Calculated properties

melt-quenched amorphous Al0.5Si0.5O1.572N0.118 | r²SCAN+rVV10 (remark: a learned potential made the glass) | density: 2.74 g/cm³
Ca5GaPd2 (space group No. 140) | r²SCAN | permittivity at 633 nm (ε1): -8.4 | permittivity at 633 nm (ε2): 12
Y4AgAl3 (space group P4/mmm) | r²SCAN | absorption of a small sphere in water (400 to 700 nm): 14 μm²/μm³ | absorption of a small sphere in water (700 to 1350 nm): 3.9 μm²/μm³
BaH7K5 (space group No. 63) | r²SCAN shifted to the HSE06 gap | onset of direct absorption at 1 per μm: 3.96 eV | calculated onset above band gap: 0.05 eV | onset of direct absorption at 10 per μm: 4.63 eV | direct absorption at 589 nm: 0.00 per μm | efficiency of an ideal solar cell 0.5 μm thick by direct absorption: 0.0 %